Computed values

Calculations on tetragonal Hf$_{2}$TcAl (space group P4/mmm, No. 123) with r2SCAN yield a cell volume V of 71.76 Å³, a number of atoms in the cell of 4 and a volume per atom of 17.94 Å³.
Calculations on tetragonal CoNi$_{2}$In (space group P4/mmm, No. 123) with PET-OMat-S (machine-learned potential) yield a unit-cell volume of 53.00 Å³, a number of atoms in the cell of 4 and a volume per atom of 13.25 Å³.
With rVV10, we obtain for AlS (space group P63/mmc) a conventional cell volume of 177.5 Å³ and a number of formula units Z of 4.
Calculations on monoclinic ZnPb$_{2}$SnS$_{4}$ (space group C2/m, No. 12) with PBEsol yield a cell volume (16 atoms) of 362.4 Å³.
Calculations on monoclinic Ru$_{2}$Pt$_{2}$GeSi$_{3}$ (space group Pm, No. 6) with PBE yield a volume of the unit cell of 118.1 Å³ and a number of atoms in the cell of 8.
Calculations on orthorhombic Na$_{4}$Li$_{2}$Te$_{5}$ (space group Imm2, No. 44) with r2SCAN yield a cell volume of 636.2 Å³ and a number of formula units Z of 2.
With HSE06, we obtain for tetragonal Rh$_{2}$CoSb a conventional cell volume (8 atoms) of 117.3 Å³.
With PET-MAD-S 1.6 (machine-learned potential), we obtain for 3C-SiC (space group F$\bar{4}$3m, No. 216) a conventional cell volume of 82.78 Å³ and a number of atoms in the cell of 8.